Computed values

1. zircon-type GdVO4: r2SCAN Pugh's ratio B/G 2.76, longitudinal sound velocity vL 6.03 km/s, shear wave velocity 2.98 km/s, vm 3.34 km/s, θD 415 K, κ_min 1.2 W/m-K
2. monoclinic NiPtS4 in C2/m: r²SCAN+rVV10 (remark: metallic, and in good metals electrons carry most of the heat) Pugh's ratio B/G 1.53, longitudinal sound velocity vL 3.83 km/s, shear wave velocity 2.26 km/s, vm 2.51 km/s, θD 289 K, κ_min 0.70 W/m-K
3. orthorhombic La2Zn3Al5 in Ibam: r2SCAN (remark: metallic, and in good metals electrons carry most of the heat) Pugh's ratio B/G 1.55, longitudinal sound velocity vL 5.38 km/s, shear wave velocity 3.17 km/s, vm 3.51 km/s, θD 385 K, κ_min 0.88 W/m-K
4. orthorhombic KLaSi(CN2)4 in P21212: r2SCAN Pugh's ratio B/G 2.40, longitudinal sound velocity vL 5.36 km/s, shear wave velocity 2.77 km/s, vm 3.10 km/s, θD 362 K, κ_min 0.93 W/m-K